NaLa(SeO3)2 (space group No. 14) was studied in DFT (r2SCAN), where its cell volume V equals 588.4 Å³ and its number of atoms in the cell equals 40.
Sc4HfRu (space group P4/mmm) was studied in DFT (r2SCAN), where its unit cell volume (6 atoms) equals 131.5 Å³.
Within rVV10, Sc4SSe3Te2 (space group No. 160) is found to have a unit-cell volume (hexagonal axes, 30 atoms) of 783.6 Å³ and a volume per atom of 26.12 Å³.
Sc2Fe2GeSiB (space group No. 8) was studied in DFT (r2SCAN), where its unit-cell volume (Z = 2) equals 203.1 Å³.
Cu2MgIn2S5 (space group No. 20) was studied in DFT (r2SCAN), where its volume of the conventional unit cell (Z = 4) equals 860.0 Å³ and its volume per atom equals 21.50 Å³.
Pt6Ni5Zn (space group No. 71) was studied in DFT-PBEsol, where its cell volume (Z = 2) equals 312.6 Å³.
PdSn2 (space group I4/mcm) was studied in hybrid DFT (HSE06), where its unit cell volume equals 250.8 Å³ and its number of atoms in the cell equals 12.
Within hybrid DFT (HSE06), CsKO8BrCl (space group No. 160) is found to have a cell volume V (hexagonal axes) of 674.7 Å³ and a number of atoms in the cell of 36.
Within DFT (r2SCAN), HfPdAgAl (space group No. 216) is found to have a cell volume V (16 atoms) of 270.4 Å³ and a volume per atom of 16.90 Å³.
La2SbO (space group No. 129) was studied in r2SCAN+rVV10, where its unit-cell volume equals 205.3 Å³, its number of formula units Z equals 2 and its volume per atom equals 25.66 Å³.
KAg3Cl5F (space group No. 38) was studied in DFT-PBEsol, where its unit-cell volume equals 468.9 Å³ and its number of formula units Z equals 2.
Within DFT (r2SCAN), Sr3Co(CN)3 (space group P63/m) is found to have a unit cell volume (20 atoms) of 351.2 Å³.